Calculated properties

r2SCAN+rVV10 run on MnMg4Te5 (space group I-4) (remark: the magnetic order is undecided) finished: largest atomic moment = 4.42 μB, magnetisation = 0.18 T, lead of parallel spins over the best other order = -1 meV per magnetic atom
DFT-PBEsol run on InAlWO6 (space group P-31c) finished: calculated band gap = 2.55 eV
DFT (r2SCAN) run on ZrVGe (space group I4/mmm), neutral Zr vacancy, Zr-rich finished: unrelaxed formation energy = 4.71 eV
DFT (r2SCAN) run on Hf2Cu3Ga4 (space group Cmce) finished: states at the Fermi level per eV per atom of its element (Hf 5d) = 0.65, states at the Fermi level per eV per atom of its element (Cu 3d) = 0.097, states at the Fermi level per eV per atom of its element (Ga 4s) = 0.022, states at the Fermi level per eV per atom of its element (Ga 4p) = 0.21
r2SCAN+rVV10 run on Te0.61Si0.14Ge0.13Se0.12 glass (remark: a learned potential made the glass) finished: density = 4.874 g/cm³, Young's modulus = 18.081 GPa, mean coordination = 2.593, mean bond length = 2.581 Å, formation energy = -0.018 eV/atom
hybrid DFT (HSE06) run on In3Al2P2As3 (space group R3m), -1% biaxial strain in the (0001) plane finished: lowest optical phonon at the zone centre (negative if imaginary) = 38.00 cm⁻¹
DFT (r2SCAN) run on V4HfB2 (space group Cmmm) finished: log moment slope with log volume = 15.6, hydrostatic bulk modulus = 203 GPa
DFT (r2SCAN) run on Pd3YLa (space group Cmcm) finished: volume = 22.6 Å³ per atom
r2SCAN+U run on CrSiF6 (space group P-1) finished: bulk modulus = 30 GPa
r2SCAN+rVV10 run on PtSr4 (space group Cmce) finished: plasma frequency = 2.01 eV, rms Fermi velocity = 3.37 ×10⁵ m/s, resistivity times mean free path = 43.5 ×10⁻¹⁶ Ω m², lowest plasma frequency = 1.80 eV, highest plasma frequency = 2.29 eV, resistivity times mean free path along best axis = 33.5 ×10⁻¹⁶ Ω m²
hybrid DFT (HSE06) run on 2H-molybdenum disulphide, Mo_i finished: zero phonon line (hole capture at charge +1) = 0.82 eV, relaxation energy (hole capture at charge +1) = 0.05 eV, emission peak if radiative (hole capture at charge +1) = 0.77 eV, emission width at 300 K (hole capture at charge +1) = 0.12 eV
r2SCAN, against HSE06's band edges run on indium monoxide (InO) (space group I4/mmm), Cd_In finished: defect's deepest level, from the nearer band edge = 0.70 eV, dopant acceptor level above the valence-band top = 0.70 eV
r2SCAN+rVV10 run on SbS2 (space group C2/m), (31-2) surface finished: surface energy = 0.39 J/m²
r2SCAN+rVV10 run on BaSb2As (space group C2/m) finished: shear modulus = 20.5 GPa, Young's modulus = 51.4 GPa, Poisson ratio = 0.26, density = 5.80 g/cm³, hydrostatic bulk modulus = 34.9 GPa, universal anisotropy index = 0.37
r2SCAN+rVV10 with dielectric-dependent hybrid r2SCAN band edges run on cubic AlP(100) with a cubic CuBr(100) overlayer, lattice match 2 (remark: this method missed its lab check) finished: valence offset (film less substrate) = 0.38 eV, conduction offset (film less substrate) = 0.51 eV
r2SCAN+rVV10 run on PdRh3Ca2 (space group R-3m) finished: volume = 17.6 Å³ per atom